Simulation summary

crystal & space group & theory & result \\
\hline
Ti$_{2}$PSe$_{2}$ & R$\bar{3}$m, no. 166 & DFT (r2SCAN) & unit cell volume (hexagonal axes, Z = 6) 597.0 Å³; volume per atom 19.90 Å³ \\
RhGa$_{2}$ & Fm$\bar{3}$m, no. 225 & DFT (r2SCAN) & unit cell volume (Z = 4) 200.0 Å³ \\
Sm$_{3}$AuO$_{6}$ & P$\bar{1}$, no. 2 & r2SCANh & unit cell volume (10 atoms) 143.7 Å³ \\
Li$_{2}$ScTl & R$\bar{3}$m, no. 166 & DFT (r2SCAN) & volume of the conventional unit cell (hexagonal axes, 24 atoms) 485.0 Å³ \\
CsKAs & P4/mbm & r2SCAN+rVV10 & conventional cell volume 516.2 Å³; number of formula units Z 4 \\
MnFe$_{4}$Al$_{3}$ & P4/mmm, no. 123 & DFT (r2SCAN) & volume of the conventional unit cell (Z = 1) 102.5 Å³; volume per atom 12.81 Å³ \\
Hg$_{3}$Zn$_{3}$S$_{4}$Te$_{2}$ & Cm, no. 8 & optB88-vdW & cell volume (Z = 2) 641.1 Å³ \\
KIn$_{4}$I$_{5}$ & I4/m, no. 87 & r2SCAN+rVV10 & unit cell volume 827.0 Å³; number of formula units Z 2 \\
NaSrLaWO$_{6}$ & F$\bar{4}$3m, no. 216 & DFT (PBE) & unit-cell volume (Z = 4) 629.2 Å³ \\
LiZr2N3 & R-3m & DFT (r2SCAN) & cell volume V (hexagonal axes, Z = 6) 414.0 Å³ \\
Sr$_{2}$Cu$_{2}$In & Immm, no. 71 & HSE12s & cell volume (Z = 2) 266.5 Å³; volume per atom 26.65 Å³ \\
Hf$_{2}$N$_{2}$S & P$\bar{3}$m1, no. 164 & PET-MAD-S 1.6 (machine-learned potential) & unit cell volume (Z = 1) 70.95 Å³; volume per atom 14.19 Å³ \\
GaP & - & DFT (PBE) & volume of the unit cell 166.7 Å³; number of formula units Z 4 \\
VNi & R$\bar{3}$m, no. 166 & MEAM (force field) & cell volume (hexagonal axes) 75.30 Å³; number of atoms in the cell 6 \\
TaNi$_{2}$ & I4/mmm, no. 139 & DFT (r2SCAN) & unit-cell volume 77.40 Å³; number of formula units Z 2 \\
Hf$_{2}$GeSb & Cmcm, no. 63 & DFT (r2SCAN) & unit cell volume (16 atoms) 332.0 Å³; volume per atom 20.75 Å³ \\
In$_{5}$GaTe$_{2}$Se$_{4}$ & P3m1, no. 156 & PET-OMAD-S+D3(BJ) (machine-learned potential) & unit cell volume (12 atoms) 338.1 Å³; volume per atom 28.18 Å³ \\
AgPtAs & F$\bar{4}$3m, no. 216 & DFT (PBEsol) & unit cell volume (12 atoms) 225.7 Å³ \\
Ga$_{2}$AlSb$_{3}$ & Pmm2, no. 25 & DFT (r2SCAN) & volume of the conventional unit cell (Z = 2) 348.7 Å³ \\
Bi$_{24}$OsTe$_{23}$Se$_{24}$ & Cm, no. 8 & r2SCAN+rVV10 & cell volume (Z = 2) 4582 Å³ \\
ordered In$_{0.5}$Ga$_{0.5}$AlO$_{3}$ & R3, no. 146 & DFT (PBEsol) & unit cell volume (hexagonal axes) 294.7 Å³; number of atoms in the cell 30 \\
ordered Cd$_{0.5}$Zn$_{0.5}$O & R3m, no. 160 & PET-OMat-S (machine-learned potential) & unit cell volume (hexagonal axes, 12 atoms) 175.2 Å³ \\
OsSbTe & P2$_{1}$/c, no. 14 & r2SCAN+rVV10 & cell volume 268.3 Å³; number of formula units Z 4; volume per atom 22.36 Å³ \\
Sn3SiS4Se4 & P2/m & rev-vdW-DF2 & cell volume (12 atoms) 284.9 Å³ \\
Rb4Cu3Br10 & I4/mmm & r2SCAN+rVV10 & unit cell volume 963.2 Å³; number of atoms in the cell 34; volume per atom 28.33 Å³ \\
Ti9C8As2 & P-3m1 & DFT (r2SCAN) & unit-cell volume 228.0 Å³; number of atoms in the cell 19 \\
L21 Ru$_{2}$CrGe & - & DFT (PBE) & unit-cell volume 216.3 Å³; number of atoms in the cell 16 \\
AuInCo$_{4}$Se$_{8}$ & F$\bar{4}$3m, no. 216 & MACE-MPA-0 (machine-learned potential) & unit-cell volume 1125 Å³; number of atoms in the cell 56 \\
Li3ScNi2 & P3 & DFT (r2SCAN) & unit-cell volume 371.8 Å³; number of formula units Z 4 \\
LaNiPdAs$_{2}$ & F222, no. 22 & HISS+SOC & unit cell volume (Z = 4) 360.9 Å³ \\
SrCaAlNbO6 & F-43m & MACE-MPA-0 (machine-learned potential) & cell volume 477.8 Å³; number of atoms in the cell 40 \\
Ca$_{4}$LaO$_{5}$ & I4/m, no. 87 & DFT (r2SCAN) & unit cell volume (Z = 2) 290.8 Å³; volume per atom 14.54 Å³ \\